DFT results

r²SCAN gives Rb2AuF5 (space group P4/mmm, #123) a distance to the next valence band of 2.05 eV. r²SCAN+rVV10 gives Ca2Sn2S5 (space group Cmc21, #36) a distance to the next valence band of 0.00 eV. r²SCAN+rVV10 predicts that KNaCuBr3 (space group P21/m, #11) has a distance to the next valence band of 0.07 eV. r²SCAN gives Rb3Hg2Cl2F5 (space group I4/mmm, #139) a distance to the next valence band of 0.24 eV. r²SCAN predicts that Sr2AgSbO6 (space group P21/c, #14) has a distance to the next valence band of 0.00 eV. r²SCAN+rVV10 gives TbHoO2Br2 (space group P4mm, #99) a distance to the next valence band of 0.04 eV. r²SCAN+rVV10 gives SrCaZnSbAs (space group Cmc21) a distance to the next valence band of 0.03 eV. r²SCAN+rVV10 gives K2SmP2S7 (space group C2, #5) a distance to the next valence band of 0.01 eV.